chalcopyrite AgAlSe2 (space group I-42d) by HSE => cell volume (Z = 4) 396.8 Å³
Al₄Co₄Ni₄CuAg₃ (space group Immm) by HSE (remark: doubtful: it relaxed to a cell whose proportions differ from the given one's by over 8%) => cell volume 421.7 Å³, number of formula units Z 2
AlAsSiS (space group P3m1) by r2SCAN+D4+SOC => cell volume 90.80 Å³, number of atoms in the cell 4
Ti₂Nb₃Cu₅ (space group P4/mmm) by vdW-DF3-opt1 => cell volume 142.2 Å³, number of formula units Z 1, volume per atom 14.22 Å³
InAl3N4 (space group P3m1) by r²SCAN => cell volume (8 atoms) 92.98 Å³
K₂AlInTe₄ (space group I-42m) by HSE => cell volume (16 atoms) 547.3 Å³, volume per atom 34.21 Å³
Sc₂Ni₂Sn (space group Immm) by GGA-PBEsol => cell volume 167.3 Å³, number of formula units Z 2
DyMn₃Rh₃As₄ (space group Amm2) by GGA-PBE => cell volume (Z = 2) 342.3 Å³, volume per atom 15.56 Å³
rock-salt zirconium nitride (space group Fm-3m) by HISS => cell volume 94.50 Å³, number of atoms in the cell 8, volume per atom 11.81 Å³
ZrTi₂Sn₂Se₁₀ (space group C2/m) by rev-vdW-DF2 => cell volume (Z = 2) 733.0 Å³
Ni₆GeTe₂ (space group I4mm) by SevenNet-l3i5 (machine-learned potential) => cell volume 263.6 Å³, number of formula units Z 2
K₃TlCu₂F₉ (space group C2) by r2SCAN+U => cell volume 453.6 Å³, number of atoms in the cell 30, volume per atom 15.12 Å³
C₁₂H₆Se₆ (space group C2/c) by r2SCAN+D3(BJ)-ATM+SOC => cell volume (96 atoms) 1471 Å³
potassium hexafluoropalladate(IV) (space group Fm-3m) by LDA => cell volume 485.4 Å³, number of formula units Z 4
ScLiSSe (space group R3m) by GGA-PBEsol => cell volume (hexagonal axes) 248.0 Å³, number of formula units Z 3
fcc silver by r2SCAN+rVV10 => cell volume (4 atoms) 68.06 Å³